r2SCAN-L predicts that Ca2Rh3As (space group R-3m) has a volume of the unit cell (hexagonal axes) of 320.2 Å³ and a number of atoms in the cell of 18.

DFT-r2SCAN gives germanium ditelluride (space group Fdd2, #43) a unit-cell volume of 2750 Å³ and a number of formula units Z of 24.

Stillinger-Weber (force field) gives Cd2Hg2SSe2Te (space group C2, #5) a cell volume V (16 atoms) of 456.1 Å³.

SevenNet-l3i5 (machine-learned potential) predicts that Li3Ta2NbO9 (space group Cmmm, #65) has a cell volume (30 atoms) of 376.2 Å³ and a volume per atom of 12.54 Å³.

DFT-PBEsol gives Cu4Zn2Si2Se7S (space group Pm, #6) a conventional cell volume of 324.8 Å³ and a number of atoms in the cell of 16.

DFT (LDA) predicts that Rh3Te2 (space group R32) has a volume of the unit cell (hexagonal axes) of 291.9 Å³, a number of atoms in the cell of 15 and a volume per atom of 19.46 Å³.

DFT-PBEsol predicts that RbKAu2Se2 (space group Amm2, #38) has a unit cell volume of 367.6 Å³ and a number of atoms in the cell of 12.

DFT-r2SCAN gives BaAcScHfO6 (space group P1, #1) a unit cell volume (10 atoms) of 142.2 Å³.